{"formula": "HfTa3Nb4", "sg": "I4/mmm", "xc": "DFT (r2SCAN)", "volumetric mass density [g/cc]": 12.30, "nearest-neighbor distance averaged over all atoms [Å]": 2.862, "length of lattice vector a [Å]": 6.665, "c [Å]": 13.29}
{"formula": "a-HfO2-SiO2-MgO-TiO2 (28 mol% SiO2, 18 mol% MgO and 9 mol% TiO2, balance HfO2)", "xc": "r2SCAN+rVV10", "remark": "a learned potential made the glass", "gravimetric density [g/cc]": 6.054, "modulus of elasticity [GPa]": 116.185, "average coordination number of the cations": 5.277, "average nearest-neighbor bond length [Å]": 1.970, "energy of formation ΔEf [eV atom⁻¹]": -3.359}
{"formula": "ErLi2Au3", "sg": "P4/mmm", "xc": "DFT (PBEsol)", "remark": "not the ground state", "volumetric mass density [g/cc]": 12.45, "nearest-neighbor distance averaged over all atoms [Å]": 2.770, "length of lattice vector a [Å]": 3.281, "c [Å]": 9.566, "average Er-site bond length (14 nearest neighbors) [Å]": 3.147}
{"formula": "MnFeSi", "sg": "P-3m1", "xc": "DFT (r2SCAN)", "volumetric mass density [g/cc]": 6.47, "ΔE vs. competing phases [meV atom⁻¹]": 83, "E_coh [eV atom⁻¹]": 4.46, "D(EF) [per eV per atom]": 0.48}
{"formula": "KNaCu2C4", "sg": "P4/mmm", "xc": "DFT (r2SCAN)", "volumetric mass density [g/cc]": 2.447, "nearest-neighbor distance averaged over all atoms [Å]": 1.814, "length of lattice vector a [Å]": 4.046, "c [Å]": 19.67, "average Na-site bond length (8 nearest neighbors) [Å]": 2.929}
{"formula": "C8H4CuN4NiS4", "sg": "P42/mmc", "xc": "r2SCAN+rVV10", "volumetric mass density [g/cc]": 1.81}
{"formula": "amorphous SrO-doped SiO2 (10 mol% SrO)", "xc": "r2SCAN+rVV10", "remark": "a learned potential made the glass", "specific mass [g/cc]": 2.45}
{"formula": "Mg3O2Se", "sg": "Imm2", "xc": "r2SCAN+rVV10", "volumetric mass density [g/cc]": 3.45, "ΔE vs. competing phases [meV atom⁻¹]": 82, "E_coh [eV atom⁻¹]": 4.73}